First-principles data

At the HSE level, KTl$_3$(SeO$_3$)$_2$ (P$\bar{3}$m1) shows a calculated minimum vertical gap between the valence and conduction bands of 4.40 eV, a calculated electronic band gap E$_g$ with SOC included of 4.04 eV and a calculated lowest direct energy gap with spin–orbit effects of 4.18 eV.

According to r²SCAN, the Tl$_3$Lu/a-ZrO$_2$ interface (remark: a learned potential made the glass; this method failed a lab check: effective work function on HfO₂) has an EWF of 3.62 eV.

According to HSE, TlI-type TlBr has a calculated band-gap energy of 2.69 eV. In experiments on TlBr (CsCl type, Pm-3m), the band gap is 2.68 eV (indirect).

At the r2SCAN+rVV10 level, Rb$_3$Na$_3$CdBr$_8$ (R$\bar{3}$m) shows a V$_{zz}$ at the Rb nucleus of -4.59 ×10²¹ V/m², a (V$_{xx}$ − V$_{yy}$)/V$_{zz}$ at the Rb site of 0.11, an absolute value of the nuclear quadrupole coupling constant of rubidium of 14.8 MHz, a position of the highest-frequency peak in the rubidium NQR spectrum of 7.42 MHz, a V$_{zz}$ at the Na nucleus of 0.26 ×10²¹ V/m² and a (V$_{xx}$ − V$_{yy}$)/V$_{zz}$ at the Na site of 0.17.

According to r²SCAN, warwickite-type MgGaO(BO$_3$) has an α$_e$ of 1.93, an electron polaron stabilization energy of 151 meV, an electron polaron effective mass of 0.62 m0, a Fröhlich coupling constant α for holes of 5.06, a binding energy of the hole polaron of 411 meV and a ⟨ħω_LO⟩ of 76 meV.

At the r²SCAN level, the (101) surface of LuB2C2 (P4/mbm) (ending in BC over BC) shows an E$_{vac}$ − E$_F$ of 4.06 eV.

According to r²SCAN, Mg$_3$Pt$_2$Cd$_2$ (R$\bar{3}$m) has a second-order elastic constant C$_{33}$ of 117.9 GPa, a second-order elastic constant C$_{44}$ of 20.36 GPa, a VRH Poisson's ratio of 0.395, a polycrystalline P-wave velocity of 3.689 km s⁻¹, an isotropic aggregate V$_S$ of 1.537 km s⁻¹ and a Θ$_D$ (elastic) of 193.9 K.

At the r2SCAN+rVV10 level, amorphous Hf80Ta15La5 oxide (remark: a learned potential made the glass) shows a Cahill-Watson-Pohl minimum thermal conductivity at T = 300 K of 0.85 W/m·K, a Cahill–Pohl κ$_{min}$(T → ∞) of 0.93 W/m·K, a longitudinal acoustic (LA) sound velocity v$_{LA}$ of 4.49 km s⁻¹ and a transverse speed of sound of 2.29 km s⁻¹.

At the r2SCAN+U level, TiVO3 (Pna21) shows a formation energy of -2.85 eV atom⁻¹.

At the HSE level, SrAgRu$_2$O$_8$ (C2/m) shows a calculated energy gap for one spin direction of 2.23 eV.

At the HSE level, Ba$_6$Bi$_3$N$_2$ (I4/mmm) (remark: doubtful: it relaxed to a cell whose proportions differ from the given one's by over 8%) shows a formation energy of -0.62 eV atom⁻¹.

According to GGA-PBEsol, α-Na$_2$UO$_4$ has a total (electronic + ionic) dielectric constant of 10.8.

According to r2SCAN+rVV10 with HSE06 band edges, Sn$_\text{Al}$ in CuAlSnSe$_4$ (I$\bar{4}$) has a trap level E$_t$ − E$_v$ (-/+) of 1.40 eV and a trap depth E$_c$ − E$_t$ (-/+) of 0.19 eV.

At the GW (G₀W₀@HSE06) level, Ge$_4$As$_2$Te$_7$ (R$\bar{3}$m) shows a calculated minimum vertical gap between the valence and conduction bands of 0.45 eV, a quasiparticle residue at the top of the valence band of 0.78 and a quasiparticle weight at the conduction band minimum of 0.77.

According to r²SCAN, ScCm$_2$TaO$_7$ (Imma) has an absolute value of the nuclear quadrupole coupling constant of tantalum of 2197 MHz and a position of the highest-frequency peak in the tantalum NQR spectrum of 466 MHz.

At the r²SCAN level, SrCaGe$_4$ (Immm) shows an interband ε$_2$ at 3 eV of 12 and an interband ε$_2$ at 5 eV of 6.9.

According to r2SCAN+rVV10 with HSE06 band edges, ScAlN$_2$(010) [Pmc2$_1$] [wurtzite (10-10)] with a strontium zirconate (001) [Pnma] overlayer has a VBO (SrZrO$_3$ − ScAlN$_2$) of -1.87 eV and a CBO (SrZrO$_3$ − ScAlN$_2$) of -0.78 eV.

According to GGA-PBEsol, V$_\text{Au}^{0}$ (site 2 of 3) in TaAu$_5$ (P4/mmm) (24-atom simulation cell) has a density of states within about 0.4 eV of the Fermi energy of 0.471 states/eV per atom.

According to r²SCAN, amorphous W–Pd–N (56 at.% W, 5 at.% Pd and 39 at.% N) (remark: a learned potential made the glass; this method failed its lab check) has a total thermal conductivity at 600 K of 6.49 W/m·K.

At the r2SCAN with HSE06 band edges level, O on Se's site in TlPt2Se3 (P-3m1) (in the growth that favours it most) shows a defect formation energy ΔH$_D$,q (q = +2, E$_F$ = E$_V$) of 1.43 eV, a defect formation energy ΔH$_D$,q (q = +1, E$_F$ = E$_V$) of 1.09 eV, a defect formation energy ΔH$_D$,q (q = 0, E$_F$ = E$_V$) of 0.83 eV, a defect formation energy ΔH$_D$,q (q = -1, E$_F$ = E$_V$) of 1.74 eV and a defect formation energy ΔH$_D$,q (q = -2, E$_F$ = E$_V$) of 2.68 eV.

According to r2SCANh, Li5GaS4 (P-42m) has a formation energy of -1.31 eV atom⁻¹.

At the HSE level, a (0 1 1)-oriented surface of Na$_2$Pd$_3$O$_4$ (Immm) (Pd termination above O, from the bulk band edges) shows a surface EA of 2.91 eV.

At the PET-OMat-S (machine-learned potential) level, GaAl$_2$B$_2$As$_5$ (R3m) shows a lowest optical phonon frequency at Γ (imaginary shown as negative) of 51.65 cm^-1.

At the r2SCAN+rVV10 level, AuGaZrO$_4$ (C2/m) shows a magnetization M of 0.00 Bohr magnetons per atom.